Computed values

Q: What does r2SCAN give for Pd4RbS2 [Cmmm, No. 65]?
A: The volume of the unit cell (Z = 2) is 277.2 Å³.

Q: What does r2SCAN+rVV10 give for BrCsHI [Pm, No. 6]?
A: The volume of the unit cell (4 atoms) is 163.9 Å³.

Task: estimate the r2SCAN result for AgF4Tl [I4_1/amd, No. 141].
Answer: volume of the unit cell (24 atoms) 335.0 Å³ and volume per atom 13.96 Å³

Task: estimate the PET-OMAD-S+D3(BJ) (machine-learned potential) result for 4H-CSi [P6_3mc, No. 186].
Answer: volume of the unit cell 81.35 Å³, number of atoms in the cell 8 and volume per atom 10.17 Å³

Task: estimate the r2SCAN result for La3RhSi3 [C2/m, No. 12].
Answer: volume of the unit cell (28 atoms) 664.7 Å³

Task: estimate the WC result for L12 CrPd3 (remark: not the ground state).
Answer: volume of the unit cell 57.02 Å³ and number of atoms in the cell 4

Q: What does r2SCAN+rVV10 give for Li3MgPt4Te4 [P-43m, No. 215]?
A: The volume of the unit cell (12 atoms) is 238.0 Å³.

Q: What does r2SCAN give for Ca3HfO9Sc2 [P-3m1, No. 164]?
A: The volume of the unit cell (Z = 1) is 204.0 Å³.